Simulation summary

Q: What does r²SCAN+rVV10 give for Na₃Ti₆NbO₁₆ (P2₁/m)?
A: The calculated least direct gap is 3.48 eV.